First-principles data

Within r²SCAN, Be3WN4 (space group I-42m) is found to have a density of 6.21 g/cm³, an energy above competing phases of 16 meV/atom and a cohesive energy of 5.77 eV/atom.